We ran GGA-PBEsol on W4Hf5 (P-3m1) and found that its unit cell volume is 165.8 Å³ and its number of atoms in the cell is 9.

When cobalt (Co) (Fm-3m) is calculated with GGA-PBEsol, the cell volume V is 41.60 Å³, the number of atoms in the cell is 4 and the volume per atom is 10.40 Å³.

When SnLaTe3 (P-31m) is calculated with r2SCAN+D3(BJ), the volume of the conventional unit cell (10 atoms) is 385.6 Å³ and the volume per atom is 38.56 Å³.

When HfTa2Mo2WC6 (Pm) is calculated with GGA-PBE, the unit cell volume (Z = 1) is 131.8 Å³.

We ran r2SCAN+rVV10 on SrBaSb (F-43m) and found that its volume of the unit cell (Z = 4) is 513.2 Å³.

When Co2NiPt (P4/mmm) is calculated with r2SCAN meta-GGA, the conventional cell volume (4 atoms) is 48.16 Å³.

We ran HSE06 hybrid DFT on Ga2Cs2Te3S (C2/c) and found that its unit cell volume is 2403 Å³ and its number of formula units Z is 8.

When Bi3YO6 (R3) is calculated with r2SCAN meta-GGA, the unit-cell volume (hexagonal axes, 120 atoms) is 2047 Å³.

We ran r2SCANh on ZnV3O7 (Pnma) and found that its cell volume V (Z = 4) is 531.1 Å³.

When IrCrTlO6 (P312) is calculated with r2SCAN meta-GGA, the volume of the unit cell is 106.3 Å³, the number of atoms in the cell is 9 and the volume per atom is 11.81 Å³.

When InSn2Ni3 (Cmcm) is calculated with SevenNet-l3i5 (machine-learned potential), the volume of the unit cell is 421.1 Å³ and the number of formula units Z is 4.

When AgBa2Sb (Fm-3m) is calculated with PET-MAD-S 1.6 (machine-learned potential), the conventional cell volume is 578.8 Å³ and the number of atoms in the cell is 16.

When ZnGa6La (P4/mmm) is calculated with r2SCAN+SOC, the cell volume is 155.2 Å³ and the number of atoms in the cell is 8.

We ran r2SCAN meta-GGA on Zr2InN (Cmcm) and found that its volume of the conventional unit cell (16 atoms) is 275.7 Å³.

We ran GGA-PBE on NiRuSi4 (R-3m) and found that its unit cell volume (hexagonal axes) is 258.2 Å³ and its number of formula units Z is 3.

When Na3VO2(HIO6)·5H2O (P-1) is calculated with r2SCAN+rVV10, the unit cell volume is 555.1 Å³, the number of formula units Z is 2 and the volume per atom is 9.570 Å³.

When Ru (Im-3m) is calculated with r2SCAN meta-GGA, the volume of the conventional unit cell is 27.96 Å³ and the number of atoms in the cell is 2.

We ran PET-OMat-S (machine-learned potential) on Ga2Mg6CaSr3 (R3m) and found that its volume of the conventional unit cell (hexagonal axes) is 1019 Å³ and its number of formula units Z is 3.

We ran SevenNet-0 (machine-learned potential) on ZnPt3SO5 (Pm) and found that its unit cell volume is 128.6 Å³ and its number of formula units Z is 1.

When Zn4Cu3 (I4/mmm) is calculated with r2SCAN meta-GGA, the unit cell volume (14 atoms) is 178.0 Å³.

We ran MACE-MPA-0 (machine-learned potential) on TiZrGe2O8 (Immm) and found that its cell volume V is 261.4 Å³, its number of formula units Z is 2 and its volume per atom is 10.89 Å³.

We ran r2SCAN meta-GGA on GaZnCu2Ni (I4mm) and found that its unit cell volume is 120.6 Å³ and its number of formula units Z is 2.

When La3Sr2BaTe6 (P-4m2) is calculated with GGA-PBEsol, the volume of the conventional unit cell is 834.5 Å³ and the number of atoms in the cell is 24.

We ran r2SCAN+rVV10 on Sb16S3F42 (P1) and found that its unit cell volume is 1016 Å³ and its number of formula units Z is 1.